| formula | space group | method | net magnetic moment [μB per atom] |
|---|---|---|---|
| tetragonal Ba2TeF2 | I4/mmm | r2SCANh | 0.00 |